Calculated properties

NaC2O2 (P21/c) by r2SCAN → volume of the conventional unit cell (Z = 4) 242.2 Å³
Al1 O4 Ta1 (P-4m2) by r2SCAN → volume of the unit cell 59.02 Å³, number of formula units Z 1
Ge1 Ti1 V1 (P4/nmm) by PET-MAD-S 1.6 (machine-learned potential) → cell volume 90.42 Å³, number of formula units Z 2
Ru1 V10 (C2/m) by r2SCAN → unit cell volume 290.3 Å³, number of formula units Z 2
Mn2Fe3Ge3 (Cmcm) by r2SCAN → volume of the unit cell (32 atoms) 425.3 Å³
La3 N4 P2 Ta2 (I4/mmm) by r2SCAN → conventional cell volume 381.7 Å³, number of atoms in the cell 22, volume per atom 17.35 Å³
Ge8 Mg1 Mn3 O4 S24 Sr8 (I-4) by r2SCAN → unit cell volume 2269 Å³, number of formula units Z 2
Sb3 Se4 (R-3m) by rev-vdW-DF2 → unit cell volume (hexagonal axes) 569.4 Å³, number of formula units Z 3